First-principles data

| crystal | symmetry | case | functional | remark | result |
|---|---|---|---|---|---|
| CaZrN2 | R-3m, #166 | - | LDA | - | volume 13 Å³/atom |
| FeSeS | P2/m, #10 | - | r2SCAN | - | bulk modulus 136 GPa |
| Al2GeO5 | Cmcm | - | r2SCAN | - | bulk modulus 217 GPa |
| SrMgAu4Sn2 | R-3m, #166 | - | r2SCAN | - | plasma frequency 4.55 eV; rms Fermi velocity 7.54 ×10⁵ m/s; resistivity times mean free path 19.2 ×10⁻¹⁶ Ω m²; lowest plasma frequency 2.68 eV; highest plasma frequency 5.25 eV; resistivity times mean free path along best axis 15.0 ×10⁻¹⁶ Ω m² |
| Bi3CuO6 | P2/m, #10 | - | r2SCAN | - | nearest neighbours (Cu–O) 1.84 Å; nearest neighbours (Bi–O) 2.23 Å |
| PbZrO3/SrTi0.25Zr0.75O3 grown on SrTi0.25Zr0.75O3(001) | - | - | a dielectric-dependent hybrid + SOC | this method failed a lab check: barrier for electrons | electron barrier from the first layer into the second 0.210 eV |
| GaAl3N4 | P-43m, #215 | native Al interstitial (Al_i), at the allowed chemical potentials that minimize its formation energy | r2SCAN with HSE06 band edges | - | formation energy with Fermi level in mid gap 5.83 eV |
| CdTe | F-43m | Al migration by the vacancy mechanism, zinc-blende, on Cd's site, paired with a vacancy of Cd, charge -1 | HSE06 | - | migration barrier (in all three dimensions) 1.77 eV; top of the highest hop in which the guest moves 1.77 eV |
| Ba3Sr2Sb3 | P63/mcm, #193 | - | r2SCAN+rVV10 | - | bulk modulus 30 GPa |
| calcium gadolinium oxoborate | Cm, #8 | - | r2SCAN and HSE06 | signs depend on the cell's orientation | piezoelectric stress coefficient (e31) 0.40 C/m²; piezoelectric stress coefficient (e32) 0.52 C/m²; piezoelectric stress coefficient (e33) -0.14 C/m²; piezoelectric stress coefficient (e35) -0.04 C/m² |
| Zn5SeTe4 | I-4m2, #119 | - | Stillinger-Weber (force field) | - | volume 27 Å³/atom |
| WTi2O6 | P-31m, #162 | - | PBEsol | - | elastic constant C13 189.2 GPa; elastic constant C33 321.4 GPa; elastic constant C44 150.3 GPa; largest spin moment on one atom 0.438 μB; Poisson's ratio (Hill average) 0.294; longitudinal speed of sound in a polycrystal 7.841 km/s |
| In2AlGaB2N6 | P1, #1 | at 4.5 GPa | r2SCAN | - | volume 11 Å³/atom |
| Li7NbO6 | R3, #146 | n-type conduction | HSE06 + SOC | - | Seebeck coefficient at 300 K (doping 1e+18 per cm³) -772 μV/K; Seebeck coefficient at 300 K (doping 1e+19 per cm³) -574 μV/K; Seebeck coefficient at 300 K (doping 1e+20 per cm³) -376 μV/K; Seebeck coefficient at 300 K (doping 1e+21 per cm³) -188 μV/K |
| CaFe2O4-type monocalcium gallate | - | absolute temperature 600 K | r2SCAN | - | lattice thermal conductivity within one 100 nm grain (a) 3.0 W/(m K); lattice thermal conductivity within one 100 nm grain (b) 4.8 W/(m K); lattice thermal conductivity within one 100 nm grain (c) 3.0 W/(m K) |
| platinic oxide | R-3m, #166 | - | r2SCAN+rVV10 shifted to the HSE06 gap | - | onset of direct absorption at 1 per μm 3.63 eV; calculated onset above band gap 0.65 eV; onset of direct absorption at 10 per μm 3.93 eV; direct absorption at 589 nm 0.00 per μm; efficiency of an ideal solar cell 0.5 μm thick by direct absorption 0.6 % |
| CaYAu2Ge2 | P-3m1, #164 | - | PBEsol | - | density of states within about 0.2 eV of the Fermi level 0.497 states/eV per atom; shear modulus (Hill average) 41.25 GPa; Young's modulus (Hill average) 104.7 GPa; elastic constant C11 176.1 GPa; elastic constant C12 67.08 GPa; elastic constant C13 50.46 GPa |
| mercury(II) selenide | Pm-3n, #223 | - | r2SCAN+rVV10 | - | wavelength (dip in reflectance) 520 nm; reflectance (dip in reflectance) 20 % |
| Zr4Al3C6 | P63/mmc, #194 | (10-10) surface, outermost layer Zr4C2, subsurface Zr2Al3C5 and, on the other side, outermost layer Zr2Al3C5, subsurface Zr2Al3C5 | r2SCAN | - | mean surface energy 3.39 J/m²; mean tensile surface stress averaged over directions -0.8 N/m |
| Ti3Cu4 | I4/mmm, #139 | +2% biaxial strain parallel to (001), zero out-of-plane strain | r2SCAN | without LO-TO splitting | highest zone-center phonon frequency 305 cm-1 |
| VFe2Pt | P4/mmm, #123 | - | r2SCAN | - | bulk modulus 182 GPa |
| low quartz (silicon(IV) oxide) | - | As–H complex (As_Si–H_i) | HSE06 | - | net spin moment (charge 0) 0 μB; net spin moment (charge -2) 0 μB |
| Ba4Ge3O10 | Cmce, #64 | - | r2SCANh | - | net magnetic moment 0.0 μB/atom |
| IrPS | P213, #198 | - | HSE06, on the structure from r2SCAN+rVV10 | - | electronic permittivity in HSE06 11.86 |
| I4/mcm Nb5Ge3(101) on Pna21 ZnGeN2(010) | - | - | r2SCAN+rVV10 with HSE06 band edges | this method failed a lab check: a barrier's change between two metals on one substrate | electron barrier 0.901 eV; hole barrier 2.36 eV |
| BaPdZn2 | Cmcm, #63 | - | r2SCAN | - | volume 23 Å³/atom |
| Ba2MgB6O12 | R-3, #148 | absolute temperature 300 K | r2SCAN | - | lattice thermal conductivity within one 100 nm grain (a) 2.4 W/(m K); lattice thermal conductivity within one 100 nm grain (b) 2.4 W/(m K); lattice thermal conductivity within one 100 nm grain (c) 1.4 W/(m K) |
| ScAl4As5 | I-4 | - | LDA | - | calculated band gap 1.6 eV |
| CuSnSbSe3 | P21/m, #11 | - | r2SCAN + SOC | The undoped crystal's own electrons and holes change the coefficient by 10 μV/K or more up to 10¹⁹ per cm³ at 600 K and up to 10²⁰ at 900 K, and the second set's often at heavier doping and lower temperature too. Those values, of which some even have their sign reversed, hang on the gap, and on giving electrons and holes the same relaxation time. r2SCAN usually makes a gap too narrow. HSE06 gives these bands a gap of 0.66 eV | undoped Seebeck coefficient with scattering by density of states (300 K) 97 μV/K; undoped Seebeck coefficient with scattering by density of states (600 K) 102 μV/K; undoped Seebeck coefficient with scattering by density of states (900 K) 67 μV/K |
| ZrScAg8 | C2/m, #12 | - | PBEsol | - | volume 18 Å³/atom |
| cubic ZnSe(110)/tetragonal Ga2AsP(112) [zincblende (110)] heterointerface, coincidence cell 2 | - | - | HSE06 | not checked against measurements | valence offset (film less substrate) -0.81 eV; conduction offset (film less substrate) -0.23 eV |
| Y4Ru3Rh | Pmmm | - | r2SCAN | - | permittivity at 633 nm (ε1) -2.0; permittivity at 633 nm (ε2) 11 |